{"formula": "beta-CaB4O7", "case": "oxygen self-interstitial (O_i)", "xc": "DD-RSH-CAM", "(+/0) thermodynamic transition level above the valence band edge [eV]": 2.49, "(+/0) thermodynamic transition level below the conduction band edge [eV]": 8.55, "(0/−) thermodynamic transition level above the valence band edge [eV]": 5.51, "(0/−) thermodynamic transition level below the conduction band edge [eV]": 5.52, "(−/2−) thermodynamic transition level above the valence band edge [eV]": 6.06, "(−/2−) thermodynamic transition level below the conduction band edge [eV]": 4.97}
{"formula": "schafarzikite-type MgSb2O4", "case": "magnesium self-interstitial (Mg_i)", "xc": "DFT-HSE06", "remark": "further charges may be stable", "(2+/+) thermodynamic transition level above the valence band edge [eV]": 2.09, "(2+/+) thermodynamic transition level below the conduction band edge [eV]": 1.33}
{"formula": "Hf2ON2", "sg": "I4/mmm", "case": "Si on N's site", "xc": "DFT-HSE06", "(3+/2+) thermodynamic transition level above the valence band edge [eV]": 1.45, "(3+/2+) thermodynamic transition level below the conduction band edge [eV]": 1.57, "(2+/+) thermodynamic transition level above the valence band edge [eV]": 2.52, "(2+/+) thermodynamic transition level below the conduction band edge [eV]": 0.51}
{"formula": "Ba4AgAuO6", "sg": "Cmcm", "case": "nitrogen on the oxygen site (N_O), at (0.15, 0, 0) on a 8e lattice site", "xc": "r²SCAN with HSE06 band edges", "(2+/+) thermodynamic transition level above the valence band edge [eV]": 0.38, "(2+/+) thermodynamic transition level below the conduction band edge [eV]": 2.68, "(+/0) thermodynamic transition level below the conduction band edge [eV]": 2.52, "(0/−) thermodynamic transition level above the valence band edge [eV]": 1.47, "(0/−) thermodynamic transition level below the conduction band edge [eV]": 1.59}